## CO2 in #62
HSE06+D3 results
remark: doubtful: two programs disagree under rVV10
unit cell volume (12 atoms): 183.8 Å³
volume per atom: 15.32 Å³

## CoPt3GeSi3 in #6
MACE-MPA-0 (machine-learned potential) results
conventional cell volume (8 atoms): 118.3 Å³
volume per atom: 14.79 Å³

## MoSn2 in #70
PET-OMat-S (machine-learned potential) results
unit-cell volume: 1016 Å³
number of atoms in the cell: 48

## PbTiO3 in P21/m
r2SCAN-L results
volume of the conventional unit cell (Z = 2): 153.4 Å³
volume per atom: 15.34 Å³

## Zr2PtNiGe2 in #160
PBEsol results
unit-cell volume (hexagonal axes, Z = 3): 321.8 Å³

## Cd2AsBr in #156
PBE+D3(BJ) results
unit cell volume: 123.8 Å³
number of atoms in the cell: 4

## CsRb2TaS2Se2 in Fmm2
r2SCAN results
cell volume (32 atoms): 1162 Å³

## WPt4Ag3 in I4/mmm
PET-OMat-S (machine-learned potential) results
unit cell volume (16 atoms): 260.9 Å³
volume per atom: 16.31 Å³

## TiIrO4 in #31
r2SCAN results
cell volume: 126.8 Å³
number of formula units Z: 2

## PbClI in #62
rev-vdW-DF2 results
remark: doubtful: two programs disagree under rev-vdW-DF2
cell volume V: 361.7 Å³
number of formula units Z: 4

## MgGeZn4O6 in #156
PBE results
unit-cell volume (12 atoms): 156.1 Å³
volume per atom: 13.01 Å³

## Y2Co2I in #166
r2SCAN results
conventional cell volume (hexagonal axes): 355.1 Å³
number of formula units Z: 3